LaYGeI2 in P2/m
functional: PET-OMAD-S+D3(BJ) (machine-learned potential)
unit cell volume (Z = 2): 315.0 Å³
volume per atom: 31.50 Å³

Ag6InSn2 in C2/m
functional: rMS-RPBEl
unit cell volume: 370.9 Å³
number of formula units Z: 2

UO3 in Cmcm
functional: r2SCAN+rVV10
unit cell volume: 229.0 Å³
number of formula units Z: 4
volume per atom: 14.31 Å³

Sr4Se3 in R-3m
functional: r²SCAN
unit cell volume (hexagonal axes): 732.1 Å³
number of formula units Z: 3

MgHf3Zn2Al18 in Pmmm
functional: r²SCAN
unit cell volume (Z = 1): 395.0 Å³

CuAsSe in P-3m1
functional: optPBE-vdW
unit cell volume: 136.5 Å³
number of formula units Z: 2
volume per atom: 22.75 Å³

KLaZr2O6 in P4/mmm
functional: PBEsol+U
unit cell volume (Z = 1): 139.0 Å³

MgHfZn6 in P4/mmm
functional: r²SCAN
unit cell volume: 126.9 Å³
number of formula units Z: 1
volume per atom: 15.86 Å³

Sc2InAlN4 in P4mm
functional: r²SCAN
unit cell volume: 88.95 Å³
number of formula units Z: 1
volume per atom: 11.12 Å³

Ba2SiO3(CN2) in P-62m
functional: PBE0
unit cell volume: 501.9 Å³
number of formula units Z: 3

Zr2VS4Te2 in Cm
functional: rVV10
unit cell volume: 458.5 Å³
number of atoms in the cell: 18

CsEuCl3 in Pnma
functional: PBE+U
unit cell volume (Z = 4): 728.2 Å³
volume per atom: 36.41 Å³